When tetragonal NaAlSe2 in I4/mcm, no. 140 (start: r²SCAN) is calculated with G₀W₀@r2SCAN, the min. E_g^dir (G0W0, r2SCAN start) is 4.30 eV and the energy of the minimum direct gap above E_g in r²SCAN-based G₀W₀ is 0.30 eV.